Calculated properties

Task: estimate the r2SCAN meta-GGA result for Ta4MnC5 (space group R-3m).
Answer: magnetic moment 2.44 μB/formula unit

Q: What does r2SCAN+rVV10 give for the lead zirconium fluoride PbZrF6 (space group P2/c)?
A: The magnetic moment is 0.00 μB/formula unit.

Task: estimate the r2SCAN+rVV10 result for Mg2Si3O8 (space group C2/m).
Answer: magnetic moment 0.00 μB/formula unit

Task: estimate the r2SCAN meta-GGA result for the Ba-Pd compound Ba2Pd7 (space group R-3m).
Answer: magnetic moment 0.00 μB/formula unit

Task: estimate the DFT-LDA result for the cobalt oxide CoO (space group P63mc) (remark: not the ground state).
Answer: magnetic moment 0.87 μB/formula unit

Task: estimate the HSE06 hybrid DFT result for the nickel chromium fluoride NiCrF6 (space group Pn-3).
Answer: magnetic moment 4.0 μB/formula unit

Q: What does r2SCAN+rVV10 give for LiAsSe2 (space group Cc)?
A: The magnetic moment is 0.00 μB/formula unit.

Q: What does r2SCAN meta-GGA give for the tungsten hydride WH2 (space group Fm-3m)?
A: The magnetic moment is 0.00 μB/formula unit.

Q: What does r2SCAN meta-GGA give for the Ca-La-Y compound CaLa8Y2 (space group C2/m)?
A: The magnetic moment is 0.00 μB/formula unit.

Task: estimate the r2SCAN+rVV10 result for Li2SbBr6 (space group Pnnm).
Answer: magnetic moment 0.00 μB/formula unit

Q: What does r2SCAN+rVV10 give for the yttrium beryllium germanide YBeGe2 (space group Cmcm)?
A: The magnetic moment is 0.00 μB/formula unit.

Q: What does r2SCAN meta-GGA give for tetragonal SrCuO2?
A: The magnetic moment is 0.00 μB/formula unit.